Simulation summary

At the DFT-r2SCAN level, BaCaPb [Pnma] shows a stiffness coefficient c$_{11}$ of 50.4 GPa, a stiffness coefficient c$_{12}$ of 14.8 GPa, a stiffness coefficient c$_{13}$ of 16.3 GPa, a stiffness coefficient c$_{22}$ of 54.3 GPa, a stiffness coefficient c$_{23}$ of 20.9 GPa and a stiffness coefficient c$_{33}$ of 41.4 GPa.
According to DFT-r2SCAN, neutral $\mathrm{Hg_{S}}$ in Cd$_{2}$HgSTe$_{2}$ [I$\bar{4}$m2] (30 atoms per supercell) has a net spin magnetic moment per cell of 1.998 μ_B and a largest on-site spin moment of 0.106 μ_B.
According to DFT-r2SCAN, TlZnAsO$_{4}$ [P2$_{1}$] (remark: signs depend on the cell's orientation) has a piezoelectric charge constant (d$_{34}$) of -4.9 pC/N and a piezoelectric charge constant (d$_{36}$) of -0.5 pC/N.
According to r²SCAN+rVV10, In$_{3}$Bi [P4/mmm] has a N(E$_{F}$) of 0.51 per eV per atom.